- potassium zirconium telluride K₂ZrTe₃ (P2₁/c): DFT (r2SCAN) unit cell volume (Z = 4) 889.2 Å³
- barium copper gold arsenide Ba₂Cu₃AuAs₄ (P4̄m2): DFT (r2SCAN) volume of the unit cell 207.2 Å³, number of formula units Z 1
- WMoIrCoCu₄ (Amm2): DFT (PBEsol) unit cell volume 203.6 Å³, number of atoms in the cell 16
- ScRhPdCd intermetallic (F4̄3m): DFT (LDA) volume of the unit cell 252.4 Å³, number of atoms in the cell 16
- barium copper nickel germanide Ba₂CuNiGe₆ (Amm2): DFT (PBEsol) unit cell volume 401.3 Å³, number of atoms in the cell 20
- lanthanum manganese iron carbide LaMnFeC₂ (I4̄m2): DFT (r2SCAN) unit cell volume 126.1 Å³, number of formula units Z 2
- lead magnesium tin selenide Pb₂MgSn₂Se₅ (R3̄m): DFT (r2SCAN) cell volume V (hexagonal axes) 807.3 Å³, number of formula units Z 3, volume per atom 26.91 Å³
- lithium cadmium tin sulfide Li₂CdSnS₄ (I4̄2m): PBEsol+D3(BJ) unit-cell volume 340.8 Å³, number of formula units Z 2
- Sr-122 (I4/mmm): MACE-MPA-0 (machine-learned potential) cell volume (Z = 2) 180.2 Å³
- hafnium vanadium molybdenum nitride HfVMo₂N₄ (P3m1): PET-MAD-S 1.6 (machine-learned potential) volume of the conventional unit cell (Z = 1) 81.22 Å³
- pyrochlore Lu₂V₂O₇: hybrid DFT (HSE06) unit-cell volume 968.0 Å³, number of formula units Z 8, volume per atom 11.00 Å³
- beryllium cadmium oxide BeCdO₂ (I4̄2d): TM cell volume V 165.9 Å³, number of atoms in the cell 16
- calcium gadolinium lutetium oxide CaGdLuO₄ (Pnma): DFT (r2SCAN) cell volume (Z = 4) 378.0 Å³, volume per atom 13.50 Å³
- HfSn3S3Se5 (Pm): PBE+D3(BJ) cell volume 292.5 Å³, number of atoms in the cell 12, volume per atom 24.37 Å³
- Mg2ZnTe3 (Cmc21): r²SCAN+rVV10 conventional cell volume (24 atoms) 759.1 Å³
- indium (I4₁/amd): DFT (PBE) unit cell volume 116.2 Å³, number of atoms in the cell 4
- TlIn₃P₂Bi₂ (C2): hybrid DFT (HSE06) unit-cell volume (Z = 2) 508.4 Å³
- Ba₇BiCu₄Ir₄O₂₄ (P1̄): r²SCAN+U cell volume (Z = 2) 1070 Å³
- Li2HgSnTe4 (I-4): DFT (r2SCAN) volume of the unit cell 534.4 Å³, number of atoms in the cell 16, volume per atom 33.40 Å³
- gallium(III) nitride: PET-MAD-S 1.6 (machine-learned potential) conventional cell volume (4 atoms) 45.48 Å³
- ZrPd (Cmcm): PET-OMATPES (a learned potential that was trained on r²SCAN), at its own relaxed structure and not DFT's volume of the conventional unit cell 152.2 Å³, number of atoms in the cell 8, volume per atom 19.02 Å³
- strontium nickel carbide SrNiC (P4₂/mmc): vdW-DF-cx cell volume (Z = 2) 105.5 Å³
- Na₂Ca(CO₃)₂ (R3̄): DFT (r2SCAN) volume of the unit cell (hexagonal axes, Z = 3) 393.7 Å³
- Li2CaSi (Pm-3m): DFT (PBE) cell volume (Z = 4) 322.8 Å³
- bismuthyl chloride (Pnma): DFT (LDA) cell volume (Z = 4) 214.7 Å³, volume per atom 17.89 Å³
- SiO2 (I41/amd): AM05 volume of the conventional unit cell (Z = 4) 103.9 Å³
- tantalum phosphide (P6̄m2): PET-OMAD-S (machine-learned potential) unit cell volume (Z = 1) 30.91 Å³
- Y₃Ni₄B₄C₃ (I4/mmm): DFT (PBE) unit cell volume (28 atoms) 324.8 Å³
- molybdenum iron boride MoFe₃B₄ (Pm): DFT (PBEsol) unit cell volume (8 atoms) 67.95 Å³
- HgZn₂S₂Se (R3m): Stillinger-Weber (force field) unit cell volume (hexagonal axes) 401.9 Å³, number of atoms in the cell 18
- Pt9Ge2As6 (Fm-3m): r²SCAN+rVV10 cell volume V 1326 Å³, number of formula units Z 4, volume per atom 19.50 Å³
- magnesium zinc oxide MgZnO₂ (R3m): PBE+D3 volume of the unit cell (hexagonal axes) 145.2 Å³, number of formula units Z 3